DFT results

When NiB$_{31}$N$_{32}$ (#5) is calculated with r²SCAN+rVV10, the mass density is 2.42 g cm⁻³ and the cohesive energy (E$_{coh}$) is 6.81 eV atom⁻¹.
When HfIn$_2$Zn (#119) is calculated with r²SCAN, the mass density is 9.658 g cm⁻³, the average nearest-neighbour interatomic distance is 2.929 Å, the unit-cell edge length a is 4.142 Å, the lattice parameter c is 9.489 Å and the avg. NN distance at the Zn site (12 neighbors) is 3.076 Å.
Experimentally, BaNb2O6 (phase not stated) has a density of 5.44 g/cm³. When BaNb$_2$O$_6$ (#51) is calculated with r²SCAN, the mass density is 5.48 g cm⁻³.
When amorphous Ti48Zr29Si23 oxide is calculated with r²SCAN+rVV10 (remark: a learned potential made the glass), the ρ is 3.86 g cm⁻³.
When Ti/Ga-doped Ta$_2$O$_5$ glass (7 cation % Ti and 6 cation % Ga) is calculated with r²SCAN+rVV10 (remark: a learned potential made the glass), the ρ is 7.017 g cm⁻³, the elastic modulus is 86.431 GPa, the average cation CN is 5.455, the average bond length is 1.943 Å and the energy of formation from the elements is -2.987 eV atom⁻¹.
Experiment gives Rb2S (Fm-3m) a density of 2.91 g/cm³ (cubic, 298 K) and a cohesive energy of 2.75 eV per atom (heats of formation). We ran r²SCAN on antifluorite Rb2S (Fm-3m) and found that its mass density is 2.87 g cm⁻³, its signed distance to the hull of all other phases (positive above) is -410 meV/atom and its cohesive energy (E$_{coh}$) is 2.70 eV atom⁻¹.
When amorphous Hf52Ti26Zr22 oxide is calculated with r²SCAN+rVV10 (remark: a learned potential made the glass), the ρ is 7.23 g cm⁻³.
We ran r²SCAN on non-crystalline cobalt-iron-boron (61 at.% Co, 5 at.% Fe and 34 at.% B) (remark: a learned potential made the glass) and found that its ρ is 7.89 g cm⁻³.
When Zr$_3$Cd$_2$B$_4$ (#164) is calculated with r²SCAN, the mass density is 7.04 g cm⁻³, the signed distance to the hull of all other phases (positive above) is 20 meV/atom, the cohesive energy (E$_{coh}$) is 5.62 eV atom⁻¹ and the D(E$_F$) is 0.22 per eV per atom.
We ran r²SCAN+rVV10 on BiP$_2$O$_6$F (#14) and found that its mass density is 4.70 g cm⁻³, its signed distance to the hull of all other phases (positive above) is 8 meV/atom and its cohesive energy (E$_{coh}$) is 5.02 eV atom⁻¹.
When YFeAl$_4$ (#51) is calculated with r²SCAN, the mass density is 4.09 g cm⁻³, the signed distance to the hull of all other phases (positive above) is 42 meV/atom, the cohesive energy (E$_{coh}$) is 4.26 eV atom⁻¹ and the D(E$_F$) is 0.38 per eV per atom.
When PdGeO$_4$ (#10) is calculated with r²SCAN, the mass density is 6.75 g cm⁻³ and the cohesive energy (E$_{coh}$) is 4.29 eV atom⁻¹.